Simulation summary

With Boltzmann equation in r2SCAN+U, we obtain for BaCu<sub>3</sub>O<sub>4</sub> (space group Cmmm, #65) (temperature: 300) (remark: without scattering by spins) a Tr(κ<sub>ph</sub>)/3 at 300 K from the phonon Boltzmann equation at the r2SCAN+U level of 5.62 W m-1 K-1, a smallest principal value of the r2SCAN+U lattice thermal conductivity tensor at 300 K of 2.95 W m-1 K-1 and a κ<sub>L</sub>,max/κ<sub>L</sub>,min (r2SCAN+U, 300 K) of 2.4.